monoclinic AgSe2Y (C2/m, No. 12) was studied in DFT (LDA), where its calculated E_gap equals 1.31 eV. Within DFT (r2SCAN), orthorhombic AcO2PU (Cmcm, No. 63) is found to have a distance to the convex hull of 0.0 meV/atom, an E_coh of 6.56 eV atom⁻¹, a density of 9.08 g/cm³ and a SOC-corrected formation energy of -2.966 eV atom⁻¹. orthorhombic FGaSe (Pnnm, No. 58) was studied in hybrid DFT (HSE06), where its calculated E_gap equals 3.74 eV. tetragonal Co4NbSc3 (P4/mmm, No. 123) was studied in SevenNet-0 (machine-learned potential) (remark: without LO-TO splitting), where its top zone-centre optical mode equals 229 cm^-1.